First-principles data

| formula | symmetry | case | method | result |
|---|---|---|---|---|
| gallium orthotantalate | C2/m | calculated at 600 K | r2SCAN | lattice thermal conductivity 3.7 W/(m K); isotopically pure lattice thermal conductivity 3.7 W/(m K); lattice thermal conductivity in 100 nm grains 2.8 W/(m K); lattice thermal diffusivity 1.2 mm²/s; isochoric heat capacity 3.03 MJ/(m³ K); heat capacity weighted anharmonic linewidth percent of frequency 4.9 |
| KAs₄O₆Br | P6/mmm | calculated at 300 K | r2SCAN+rVV10 | lattice thermal conductivity (a) 5.0 W/(m K); lattice thermal conductivity (b) 5.0 W/(m K); lattice thermal conductivity (c) 0.65 W/(m K) |
| SnGe3O8 | Immm | at 600 K | r2SCAN | lattice thermal conductivity (a) 13 W/(m K); lattice thermal conductivity (b) 10 W/(m K); lattice thermal conductivity (c) 7.2 W/(m K) |
| quartz-type aluminum orthoarsenate | - | calculated at 600 K | r2SCAN | lattice thermal conductivity 2.3 W/(m K); isotopically pure lattice thermal conductivity 2.3 W/(m K); lattice thermal conductivity in 100 nm grains 2.0 W/(m K); lattice thermal diffusivity 0.88 mm²/s; isochoric heat capacity 2.63 MJ/(m³ K); heat capacity weighted anharmonic linewidth percent of frequency 4.8 |
| gadolinium disilicate | C2/m | calculated at 600 K | r2SCAN | lattice thermal conductivity 3.0 W/(m K); isotopically pure lattice thermal conductivity 3.0 W/(m K); lattice thermal conductivity in 100 nm grains 2.5 W/(m K); lattice thermal diffusivity 1.1 mm²/s; isochoric heat capacity 2.73 MJ/(m³ K); heat capacity weighted anharmonic linewidth percent of frequency 4.8 |
| PrAlO3 | R-3c | at 600 K | r2SCAN | lattice thermal conductivity 4.7 W/(m K); isotopically pure lattice thermal conductivity 4.7 W/(m K); lattice thermal conductivity in 100 nm grains 4.2 W/(m K); lattice thermal diffusivity 1.3 mm²/s; isochoric heat capacity 3.54 MJ/(m³ K); heat capacity weighted anharmonic linewidth percent of frequency 4.9 |
| CaCrB3O7 | Cmme | at 600 K | r2SCAN+U | lattice thermal conductivity 5.5 W/(m K); isotopically pure lattice thermal conductivity 5.5 W/(m K); lattice thermal conductivity in 100 nm grains 4.7 W/(m K); lattice thermal diffusivity 1.4 mm²/s; isochoric heat capacity 3.92 MJ/(m³ K); heat capacity weighted anharmonic linewidth percent of frequency 2.9 |
| Sr₂CaMgSe₄ | P2/m | calculated at 300 K | r2SCAN+rVV10 | lattice thermal conductivity (a) 3.1 W/(m K); lattice thermal conductivity (b) 2.9 W/(m K); lattice thermal conductivity (c) 2.8 W/(m K) |